DFT results

Task: estimate the HSE result for Sn replacing Bi (Sn_Bi) in triclinic BiNbO4 (2i site at (0.22, 0.17, 0.13)).
Answer: (+/−) defect level above the top of the valence band 2.48 eV and (+/−) defect level below the bottom of the conduction band 1.37 eV

Q: What does r2SCAN+rVV10 give for the (10-1) monoclinic MnTe2S6 surface [C2/m, monoclinic] (top layer S, then Te, from the bulk band edges)?
A: The surface IP is 5.20 eV.

Task: estimate the r2SCAN+rVV10 with HSE06 band edges result for a native Se interstitial (Se_i) in monoclinic BaSb2Se4 [P2_1/c, monoclinic] (remark: further charges may be stable).
Answer: (0/2−) defect level above the top of the valence band 1.08 eV and (0/2−) defect level below the bottom of the conduction band 0.57 eV

Q: What does r²SCAN give for orthorhombic Sr2AgF6 [Cmce, orthorhombic]?
A: The m(Ag) is 0.58 μB.

Task: estimate the r²SCAN result for rhombohedral K2TaTe3O12 [R-3m, rhombohedral].
Answer: ε_2 at 3 eV excluding the intraband (Drude) term 0.27 and ε_2 at 5 eV excluding the intraband (Drude) term 2.2

Q: What does r2SCAN+rVV10 shifted to the HSE06 gap give for orthorhombic CsAu2AsS4 [I222, orthorhombic]?
A: The refractive index n along [100] at λ = 589 nm is 2.67, the n (E ∥ b, λ = 589 nm) is 2.50 and the RI at 589 nm (along c) is 2.46.

Q: What does r2SCAN+U give for monoclinic Sr2CoF6 [P2_1/c, monoclinic]?
A: The magnetization M is 0.33 μB per atom.

Q: What does r²SCAN give for TaRhIr [P63/mmc]?
A: The ΔE_f is -0.60 eV/atom.

Q: What does r²SCAN give for YNi9Zn2 [R-3m]?
A: The mean Y Bader volume is 13.5 Å^3, the mean Ni Bader volume is 12.4 Å^3 and the mean Zn Bader volume is 12.8 Å^3.

Task: estimate the r²SCAN result for tetragonal Y3IrS2 [I4/mmm, tetragonal].
Answer: Re ε_r at 633 nm wavelength 6.4 and imaginary part of the dielectric function at 633 nm 5.3

Q: What does r2SCAN+rVV10 give for orthorhombic ordered MgSe0.75S0.25 [Pmm2, orthorhombic]?
A: The ΔE_f is -1.49 eV/atom.

Q: What does HSE give for rhombohedral Fe2Ir2Pd3 [R3m, rhombohedral] (same cell size and shape as Fe2Co2Pd3)?
A: The density of states N(E) averaged over approximately E_F ± 0.2 eV is 0.454 states/eV per atom, the degree of spin polarisation around E_F is -31.50 % and the highest spin moment of any atom is 3.459 μB.